beta-Si3N4 (space group P63/m), B on Si's site next to interstitial H / r²SCAN / (0/-2) defect level above the top of the valence band 3.42 eV
pyrochlore La2Hf2O7 (space group Fd-3m), O vacancy, site 48f at 0.42 0.12 0.12 / r²SCAN with HSE06 band edges (remark: further charges may be stable) / (+2/+1) defect level above the top of the valence band 3.69 eV / (+2/+1) defect level below the bottom of the conduction band 2.29 eV / (+1/0) defect level above the top of the valence band 4.41 eV / (+1/0) defect level below the bottom of the conduction band 1.58 eV
orthorhombic Mg2ZnSeS2 (space group Cmc21), nitrogen-on-sulfur substitution (NS) / DD-RSH-CAM / (+3/0) defect level above the top of the valence band 0.90 eV / (+3/0) defect level below the bottom of the conduction band 3.79 eV / (0/-1) defect level above the top of the valence band 1.42 eV / (0/-1) defect level below the bottom of the conduction band 3.27 eV
orthorhombic ZrGeTe4 (space group Cmc21), nitrogen-on-tellurium substitution (NTe), 4a position with (x, y, z) = (0, 0.22, 0.42) / r²SCAN+rVV10 with HSE06 band edges / (0/-1) defect level above the top of the valence band 0.02 eV / (0/-1) defect level below the bottom of the conduction band 0.72 eV